[r2SCAN] LaMg11Ni in C2/m: shear modulus μ = 26.9 GPa, Young's modulus = 67.1 GPa, Poisson's coefficient ν = 0.25, calculated density = 2.64 g/cc, B = 44.4 GPa, elastic anisotropy index Aᵁ = 0.51
[r2SCAN+U] GaFe8Zn3O16 in Pm: shear modulus μ = 73.8 GPa, Young's modulus = 195 GPa, Poisson's coefficient ν = 0.32, calculated density = 5.35 g/cc, B = 185 GPa, elastic anisotropy index Aᵁ = 0.32
[r2SCAN] BiY5P4 in R-3m: shear modulus μ = 53.0 GPa, Young's modulus = 131 GPa, Poisson's coefficient ν = 0.24, calculated density = 5.29 g/cc, B = 83.3 GPa, elastic anisotropy index Aᵁ = 0.52
[r2SCAN] IrMgAsO6 in P-31c: shear modulus μ = 76.9 GPa, Young's modulus = 196 GPa, Poisson's coefficient ν = 0.28, calculated density = 6.79 g/cc, B = 132 GPa, elastic anisotropy index Aᵁ = 0.53
[r2SCAN] V3AsN in Cmcm: shear modulus μ = 80.6 GPa, Young's modulus = 207 GPa, Poisson's coefficient ν = 0.28, calculated density = 6.62 g/cc, B = 150 GPa, elastic anisotropy index Aᵁ = 1.0
[r2SCAN] VTiC2 in R-3m: shear modulus μ = 217 GPa, Young's modulus = 522 GPa, Poisson's coefficient ν = 0.20, calculated density = 5.39 g/cc, B = 293 GPa, elastic anisotropy index Aᵁ = 0.04
[r2SCAN] Ti6ON2 in P-31m: shear modulus μ = 104 GPa, Young's modulus = 265 GPa
[r2SCAN+U+rVV10] molybdenum(IV) fluoride in P6_3/m: shear modulus μ = 18 GPa, Young's modulus = 44 GPa
[r2SCAN+rVV10] Ag2Pt2Ni in R-3m: shear modulus μ = 62 GPa, Young's modulus = 167 GPa
[r2SCAN] SnEu2O4 in Pbam: shear modulus μ = 53.3 GPa, Young's modulus = 139 GPa, Poisson's coefficient ν = 0.31, calculated density = 7.94 g/cc, B = 120 GPa, elastic anisotropy index Aᵁ = 0.32
[r2SCAN] CrHoB4 in Pbam: shear modulus μ = 216 GPa, Young's modulus = 482 GPa, Poisson's coefficient ν = 0.12, calculated density = 7.42 g/cc, B = 208 GPa, elastic anisotropy index Aᵁ = 0.06
[r2SCAN] YFeRuSi2 in I-4m2: shear modulus μ = 73.1 GPa, Young's modulus = 188 GPa, Poisson's coefficient ν = 0.29, calculated density = 6.28 g/cc, B = 148 GPa, elastic anisotropy index Aᵁ = 0.25